Calculated properties

When Li6NI2F [Pmmn] is calculated with r2SCAN shifted to the HSE06 gap, the direct absorption edge (α = 1 μm⁻¹) is 3.33 eV, the theoretical blueshift of the absorption onset from the bandgap is 0.15 eV, the direct absorption edge (α = 10 μm⁻¹) is 4.05 eV, the linear absorption coefficient (direct transitions, 589 nm) is 0.00 per μm and the maximum theoretical PV efficiency for a 0.5-micrometer-thick absorber (direct absorption only) is 1.9 %.
When C12H12Br2CdN2 [C2/c] is calculated with r2SCAN+rVV10 shifted to the HSE06 gap, the direct absorption edge (α = 1 μm⁻¹) is 3.77 eV, the theoretical blueshift of the absorption onset from the bandgap is 0.03 eV, the direct absorption edge (α = 10 μm⁻¹) is 4.25 eV, the linear absorption coefficient (direct transitions, 589 nm) is 0.00 per μm and the maximum theoretical PV efficiency for a 0.5-micrometer-thick absorber (direct absorption only) is 0.2 %.
When SnC2O4 (tin(II) oxalate) [C2/c] is calculated with r2SCAN+rVV10 shifted to the HSE06 gap, the direct absorption edge (α = 1 μm⁻¹) is 3.84 eV, the theoretical blueshift of the absorption onset from the bandgap is 0.02 eV, the linear absorption coefficient (direct transitions, 589 nm) is 0.00 per μm and the maximum theoretical PV efficiency for a 0.5-micrometer-thick absorber (direct absorption only) is 0.2 %.
When Lu4Zr3O12 [P-1] is calculated with r2SCAN shifted to the HSE06 gap, the direct absorption edge (α = 1 μm⁻¹) is 6.00 eV, the theoretical blueshift of the absorption onset from the bandgap is 0.16 eV, the direct absorption edge (α = 10 μm⁻¹) is 6.39 eV, the linear absorption coefficient (direct transitions, 589 nm) is 0.00 per μm and the maximum theoretical PV efficiency for a 0.5-micrometer-thick absorber (direct absorption only) is 0.0 %.
When C12H20Cl8N2Ni3O2 [P-1] is calculated with r2SCAN+rVV10 shifted to the HSE06 gap, the direct absorption edge (α = 1 μm⁻¹) is 4.42 eV, the theoretical blueshift of the absorption onset from the bandgap is 0.25 eV, the direct absorption edge (α = 10 μm⁻¹) is 5.06 eV, the linear absorption coefficient (direct transitions, 589 nm) is 0.00 per μm and the maximum theoretical PV efficiency for a 0.5-micrometer-thick absorber (direct absorption only) is 0.0 %.
We ran r2SCAN+rVV10 shifted to the HSE06 gap on Tl2InGaCl6 [R-3] and found that its direct absorption edge (α = 1 μm⁻¹) is 3.37 eV, its theoretical blueshift of the absorption onset from the bandgap is 0.37 eV, its direct absorption edge (α = 10 μm⁻¹) is 3.39 eV, its linear absorption coefficient (direct transitions, 589 nm) is 0.00 per μm and its maximum theoretical PV efficiency for a 0.5-micrometer-thick absorber (direct absorption only) is 1.6 %.
We ran r2SCAN+U shifted to the HSE06 gap on NaBaFe2F9 [P21/c] and found that its direct absorption edge (α = 1 μm⁻¹) is 5.29 eV, its theoretical blueshift of the absorption onset from the bandgap is 0.01 eV, its direct absorption edge (α = 10 μm⁻¹) is 5.47 eV, its linear absorption coefficient (direct transitions, 589 nm) is 0.00 per μm and its maximum theoretical PV efficiency for a 0.5-micrometer-thick absorber (direct absorption only) is 0.0 %.
We ran r2SCAN+rVV10 shifted to the HSE06 gap on C23H28NO3P [P1] and found that its direct absorption edge (α = 1 μm⁻¹) is 4.46 eV, its theoretical blueshift of the absorption onset from the bandgap is 0.09 eV, its direct absorption edge (α = 10 μm⁻¹) is 4.46 eV, its linear absorption coefficient (direct transitions, 589 nm) is 0.00 per μm and its maximum theoretical PV efficiency for a 0.5-micrometer-thick absorber (direct absorption only) is 0.0 %.